## tetragonal Co3Cu4Ni2Pd (space group P4/mmm, no. 123), double counting: fixed, bands: pbesol, kelvin: 600
PBEsol+DMFT at 600 K with a fixed double counting, paramagnetic results
band gap of the paramagnetic state from DMFT: 0.0 eV
mass enhancement m*/m from DFT+DMFT: 2.20
DMFT Sommerfeld coefficient Cel/T per formula unit: 73.7 mJ/(mol K²)
largest PM-state long-lived site magnetic moment along one axis calculated with DMFT: 0.90 Bohr magnetons
largest unscreened (instantaneous) local moment along one axis within DMFT: 1.66 Bohr magnetons

## orthorhombic AsNiV (space group Pnma, no. 62)
PBEsol+DMFT at 600 K with a fixed double counting, paramagnetic results
band gap of the paramagnetic state from DMFT: 0.0 eV
mass enhancement m*/m from DFT+DMFT: 1.85
DMFT Sommerfeld coefficient Cel/T per formula unit: 10.1 mJ/(mol K²)
equal-time local moment from DMFT: 2.162 Bohr magnetons
local magnetic moment at long times in dynamical mean-field theory: 0.93 Bohr magnetons